Calculated properties

formula	symmetry	method	result
HfZr7V16O56	R-3, rhombohedral	r²SCAN	volume of the unit cell (hexagonal axes, 240 atoms) 4241 Å³; volume per atom 17.67 Å³
Ta5WNb6	Immm, orthorhombic	GGA-PBEsol	volume of the unit cell 417.4 Å³; number of formula units Z 2; volume per atom 17.39 Å³
MgCdZnO3	Imm2, orthorhombic	GGA-PBE	volume of the unit cell (12 atoms) 164.6 Å³
Li2HgGeO4	C2221, orthorhombic	GGA-PBE	volume of the unit cell 423.9 Å³; number of formula units Z 4
NbW6Al	R-3m, rhombohedral	HSE	volume of the unit cell (hexagonal axes) 381.2 Å³; number of atoms in the cell 24
Ti2CrIr	P4/mmm, tetragonal	r²SCAN	volume of the unit cell (Z = 1) 56.70 Å³
NaCr3Ni2O8	Cm, monoclinic	PBE+U	volume of the unit cell 310.2 Å³; number of atoms in the cell 28; volume per atom 11.08 Å³
Rb2NaInP2	Ibam, orthorhombic	HSE	volume of the unit cell (Z = 4) 703.4 Å³
RuZn2Ga	P63/mmc, hexagonal	r²SCAN	volume of the unit cell 121.3 Å³; number of formula units Z 2
Mg3InSn	P21/m	r²SCAN	volume of the unit cell (Z = 2) 233.9 Å³
PdB	I41/amd, tetragonal	HSE	volume of the unit cell (16 atoms) 169.2 Å³
Ba4Zn2N2SbAs	Pm, monoclinic	GGA-PBEsol	volume of the unit cell (Z = 1) 265.0 Å³
Sr2RuCdO6	C2/m, monoclinic	HSE	volume of the unit cell (20 atoms) 267.7 Å³
defect chalcopyrite ZnGa2Te4	-	HSEsol	volume of the unit cell (14 atoms) 415.1 Å³
TiW2NbO8	P2/m, monoclinic	GGA-PBEsol	volume of the unit cell 132.6 Å³; number of atoms in the cell 12
CsAcPdO3	C2/m, monoclinic	r²SCAN	volume of the unit cell 453.8 Å³; number of atoms in the cell 24
wurtzite ZnSe	P63mc	GGA-PBEsol	volume of the unit cell (Z = 2) 89.31 Å³; volume per atom 22.33 Å³
V3Cr3Ge2	R32, rhombohedral	r²SCAN	volume of the unit cell (hexagonal axes, 24 atoms) 301.2 Å³
ordered Ba0.75Sr0.25Sn3	Pmm2, orthorhombic	r²SCAN	volume of the unit cell 512.6 Å³; number of atoms in the cell 16; volume per atom 32.04 Å³
MgZnSnGeN4	P1, triclinic	PET-OMat-S (machine-learned potential)	volume of the unit cell 208.3 Å³; number of formula units Z 2
SrAgSCl	P4/nmm	r²SCAN	volume of the unit cell 184.5 Å³; number of formula units Z 2
Y4GeSe3	I4/mmm, tetragonal	r²SCAN	volume of the unit cell (Z = 2) 390.1 Å³
GeVCSn	R3m, rhombohedral	rev-vdW-DF2	volume of the unit cell (hexagonal axes) 214.8 Å³; number of atoms in the cell 12
PaU2S6	Immm, orthorhombic	r²SCAN	volume of the unit cell (Z = 2) 418.0 Å³; volume per atom 23.22 Å³
TaAu3	Pmmn, orthorhombic	HSE	volume of the unit cell (8 atoms) 137.4 Å³
Ge7Si	Cm, monoclinic	r2SCAN+D3(BJ)	volume of the unit cell 356.0 Å³; number of formula units Z 2
Hg3Zn5S7Se	P3m1, trigonal	GGA-PBEsol	volume of the unit cell 348.5 Å³; number of formula units Z 1
CuAu-ordered GaAlAs2	P-4m2	MACE-MPA-0 (machine-learned potential)	volume of the unit cell (4 atoms) 94.22 Å³
gamma′-Ni3Al	Pm-3m	GGA-PBEsol	volume of the unit cell (4 atoms) 43.58 Å³; volume per atom 10.90 Å³
Mg3ZnTe4	P-43m	RPBE	volume of the unit cell (8 atoms) 274.1 Å³
Sn2Ge2SSe2Te	Pmm2, orthorhombic	PET-MAD-S 1.6 (machine-learned potential)	volume of the unit cell 211.0 Å³; number of formula units Z 1; volume per atom 26.38 Å³
VO	C2/m, monoclinic	r2SCAN+U	volume of the unit cell (20 atoms) 212.8 Å³